DFT results

r2SCAN meta-GGA predicts that Y2ScAlO6 (C2/m, monoclinic) has a unit-cell volume (20 atoms) of 225.5 Å³.
PET-OMat-S (machine-learned potential) predicts that europium digermanide (P6/mmm, hexagonal) has a unit-cell volume (3 atoms) of 72.78 Å³ and a volume per atom of 24.26 Å³.
r2SCAN+rVV10 predicts that Sn2WMoSe8 (Imm2) has a unit-cell volume of 556.0 Å³ and a number of formula units Z of 2.
PET-OMat-S (machine-learned potential) gives Pd2PSb2I (P21, monoclinic) a unit-cell volume of 273.5 Å³, a number of atoms in the cell of 12 and a volume per atom of 22.80 Å³.
DFT (PBEsol) predicts that alpha-calcium hydride has a unit-cell volume of 137.1 Å³ and a number of formula units Z of 4.
HSE06 hybrid DFT gives Bi2AsS2 (C2/m, monoclinic) a unit-cell volume of 525.3 Å³ and a number of atoms in the cell of 20.
PET-MAD-S 1.6 (machine-learned potential) gives TiRh4Zn2Ge (P4/mmm, tetragonal) a unit-cell volume (Z = 1) of 109.7 Å³ and a volume per atom of 13.72 Å³.
SevenNet-0 (machine-learned potential) gives Na2TaNbO6 (Pmm2, orthorhombic) a unit-cell volume of 128.8 Å³ and a number of formula units Z of 1.
HSE06 hybrid DFT predicts that In2Al5As4Sb3 (R3m, rhombohedral) has a unit-cell volume (hexagonal axes, Z = 3) of 1138 Å³.
SevenNet-l3i5 (machine-learned potential) predicts that Pb2Sn3O8 (C2/m) has a unit-cell volume of 422.3 Å³ and a number of atoms in the cell of 26.
r2SCAN meta-GGA gives Ti7Bi (I4/mmm) a unit-cell volume of 290.5 Å³ and a number of atoms in the cell of 16.
r2SCAN meta-GGA gives Fe2CoPt (P4/mmm, tetragonal) a unit-cell volume (4 atoms) of 50.76 Å³.
HSE06 hybrid DFT predicts that CsAg5Se3 (P42/mnm, tetragonal) has a unit-cell volume (36 atoms) of 915.1 Å³ and a volume per atom of 25.42 Å³.
PET-MAD-S 1.6 (machine-learned potential) gives LuB2C (Pbam, orthorhombic) a unit-cell volume of 163.5 Å³ and a number of formula units Z of 4.
r2SCAN+rVV10 gives NaAgGaAlO4 (P21, monoclinic) a unit-cell volume of 204.3 Å³ and a number of formula units Z of 2.
Stillinger-Weber (force field) predicts that Cd6S3Se2Te (P3m1, trigonal) has a unit-cell volume (Z = 1) of 325.7 Å³ and a volume per atom of 27.14 Å³.
r2SCAN meta-GGA gives NaZn(OH)3 (P42bc) a unit-cell volume of 606.7 Å³ and a number of atoms in the cell of 64.
r2SCAN+D3(BJ)+SOC predicts that WTaRu6 (P-6m2, hexagonal) has a unit-cell volume of 113.1 Å³ and a number of formula units Z of 1.
r2SCAN+U gives Ni3Fe2GeO8 (R-3m) a unit-cell volume (hexagonal axes) of 428.4 Å³ and a number of formula units Z of 3.
optB88-vdW predicts that NbS2 (R-3m) has a unit-cell volume (hexagonal axes) of 180.7 Å³, a number of atoms in the cell of 9 and a volume per atom of 20.08 Å³.
r2SCAN+rVV10 predicts that La8SnSb3Te4 (R-3m) has a unit-cell volume (hexagonal axes, Z = 3) of 1656 Å³ and a volume per atom of 34.50 Å³.
SCAN gives rock-salt TiN (Fm-3m) a unit-cell volume of 75.92 Å³, a number of formula units Z of 4 and a volume per atom of 9.491 Å³.
HISS gives Ge4SnSSe4 (R3m, rhombohedral) (remark: doubtful: it relaxed to a cell whose proportions differ from the given one's by over 8%) a unit-cell volume (hexagonal axes, 30 atoms) of 732.8 Å³ and a volume per atom of 24.43 Å³.
HSE06 hybrid DFT gives Co2Pt3Ni3 (Pm, monoclinic) a unit-cell volume of 107.4 Å³ and a number of formula units Z of 1.
DFT (PBE) predicts that KSn3P3 (Pnma) has a unit-cell volume (28 atoms) of 824.7 Å³.
r2SCAN+rVV10 predicts that Tl3PbU3Se8 (R-3m, rhombohedral) has a unit-cell volume (hexagonal axes) of 1403 Å³ and a number of atoms in the cell of 45.
DFT (PBE) gives K2ZrWO6 (P4/mmm, tetragonal) a unit-cell volume of 136.2 Å³ and a number of formula units Z of 1.
DFT (PBEsol) gives Au4Bi3Sb (I4/mmm) a unit-cell volume of 388.2 Å³ and a number of atoms in the cell of 16.
PET-OMAD-S (machine-learned potential) gives ScInN2 (R-3m, rhombohedral) a unit-cell volume (hexagonal axes) of 284.3 Å³ and a number of formula units Z of 6.
DFT (PBE) predicts that Si4GeC3 (P-43m, cubic) has a unit-cell volume (Z = 1) of 102.8 Å³.
DFT-LDA predicts that CuAuAl (I4mm, tetragonal) has a unit-cell volume of 82.86 Å³ and a number of atoms in the cell of 6.
DFT (PBE) predicts that tetragonal rutile tin dioxide has a unit-cell volume (Z = 2) of 78.07 Å³.